First-principles data

Compound & Symmetry & Case & Method & Remark & Result \\
\hline
monoclinic Y$_2$Ag$_3$ScS$_6$ & C2/m, no. 12 & - & DFT-r2SCAN & - & splitting of the top two valence bands 0.24 eV \\
In(101)/1L-arsenene & - & - & r²SCAN+rVV10 with HSE06 band edges & this method failed a lab check: a barrier's change between two contacts, against spectra & φ$_{Bn}$ 0.547 eV; φ$_{Bp}$ 1.56 eV \\
MnP-type FeAs & - & (100) surface plane, terminated by a half-occupied layer of Fe over As & DFT-r2SCAN & - & Δz of surface Fe (positive away from the slab center) -0.09 Å \\
monoclinic Tl$_2$PdHgCl$_6$ & C2/m, no. 12 & (010) surface plane, 10.2 Å thick film & HSE12s & doubtful: it includes the strain energy of another functional's geometry & surface energy γ 0.14 J m-2 \\
hexagonal LaMg$_2$Ga$_6$ & P6/mmm, no. 191 & - & DFT-r2SCAN & - & avg. Bader vol. (La) 23.2 Å^3; avg. Bader vol. (Mg) 8.5 Å^3; avg. Bader vol. (Ga) 25.5 Å^3 \\
Y2AgIn2 & C2/m & - & DFT-r2SCAN & - & G 34.8 GPa; tensile modulus 89.2 GPa; Poisson ratio 0.28; crystal density 6.70 g/cm3; bulk modulus under hydrostatic loading 68.1 GPa; A$_U$ 0.13 \\
monoclinic Mg$_7$In$_2$Ga$_2$ & C2/m, no. 12 & Cd at the In position, 1 out of 6 & DFT-HSE06 & - & density of states N(E) averaged over approximately E$_F$ ± 0.4 eV 0.309 states/eV per atom \\
tetragonal Sc$_2$OsTl & P4/mmm, no. 123 & - & DFT-r2SCAN & - & plasma frequency ω$_p$ 4.63 eV; root mean square (RMS) electron velocity on the Fermi surface 7.20 ×10⁵ m/s; bulk resistivity × electron mean free path 17.0 ×10⁻¹⁶ Ω m²; minimum plasma frequency 3.99 eV; highest plasma frequency ω$_p$ in any direction 5.70 eV; best-axis ρλ 11.1 ×10⁻¹⁶ Ω m² \\
tetragonal RbMgAgTe$_2$ & I$\bar{4}$m2, no. 119 & - & SCAN & - & mean atomic volume 31.7 A^3/atom \\
monoclinic NbVWMo$_2$ & P2$_1$/m, no. 11 & - & DFT-r2SCAN & - & elastic stiffness constant C$_{44}$ 119 GPa; elastic stiffness constant C$_{55}$ 98.0 GPa; elastic stiffness constant C$_{66}$ 79.3 GPa; elastic stiffness constant C$_{15}$ 29.3 GPa; elastic stiffness constant C$_{25}$ -21.7 GPa; elastic stiffness constant C$_{35}$ -12.0 GPa \\
Na2InAlGe4 & Cc & temperature: 300 & Boltzmann equation in r²SCAN+rVV10 & - & orientation-averaged phonon thermal conductivity at 300 K from r²SCAN Boltzmann transport calculations 0.98 W/(m·K); lattice thermal conductivity along the least conductive direction at 300 K (BTE, r2SCAN) 0.92 W/(m·K); ratio of maximum to minimum directional lattice thermal conductivity at 300 K from the Boltzmann transport equation with the r2SCAN functional 1.17; mean ratio of phonon line width to phonon frequency at 300 K (DFT-BTE, r2SCAN) 3.44 %; fraction of the phonon thermal conductivity carried by interband tunneling at 300 K (r2SCAN BTE) 21.03 % \\
monoclinic LaMo$_2$O$_6$ & P2$_1$, no. 4 & - & r²SCAN+U & - & energy above the convex hull 71 meV atom⁻¹; crystal density 5.64 g/cm3 \\